## orthorhombic Hf₃SnO₈ (Immm)
r2SCAN+rVV10 results
formation enthalpy: -3.33 eV atom⁻¹

## rhombohedral Rh₃Se₈ (R3̄)
DFT (r2SCAN) results
formation enthalpy: -0.46 eV atom⁻¹

## monoclinic Hf₄Fe₂Al₅ (P2/m)
DFT (r2SCAN) results
formation enthalpy: -0.29 eV atom⁻¹

## rhombohedral MgHf₂Rh₄Zn (R3̄m)
DFT (r2SCAN) results
formation enthalpy: -0.90 eV atom⁻¹

## HfTiAsP (P-6m2)
hybrid DFT (HSE06) results
remark: doubtful: it includes the strain energy of another functional's geometry
formation enthalpy: -1.29 eV atom⁻¹

## cubic URu₂Zn₂₀ (Fd3̄m)
DFT (r2SCAN) results
formation enthalpy: -0.16 eV atom⁻¹

## trigonal Rb₃PuNb₂O₈ (P3̄m1)
DFT (r2SCAN) results
formation enthalpy: -2.75 eV atom⁻¹

## monoclinic MoSeTe (C2/m)
r2SCAN+rVV10 results
formation enthalpy: -0.30 eV atom⁻¹

## orthorhombic SrLu₂O₄ (Pnma)
DFT (r2SCAN) results
formation enthalpy: -3.63 eV atom⁻¹

## tetragonal CaAuZn₂Ge (I4mm)
DFT (r2SCAN) results
formation enthalpy: -0.51 eV atom⁻¹

## tetragonal La₄CoIn₃ (P4/mmm)
DFT (r2SCAN) results
formation enthalpy: -0.46 eV atom⁻¹

## LiAl2SbO6 (R3)
DFT (r2SCAN) results
formation enthalpy: -2.52 eV atom⁻¹